Simulation summary

Compound & Space group & Theory & Formation energy per atom [eV atom⁻¹] \\
\hline
CoGaAlO4 & P4122, no. 91 & r²SCAN+U & -2.33 \\